Calculated properties

| Crystal | Symmetry | Functional | Remark | Highest Γ-point phonon frequency [cm⁻¹] |
|---|---|---|---|---|
| CdLa₂SiO₆ | R3̄, rhombohedral | DFT (PBEsol) | without LO-TO splitting | 713 |